Formula  Space group  Functional  Computed E_g (nonpolar reference) [eV]
Bi2NiPtO6  R3  r2SCAN+U  1.73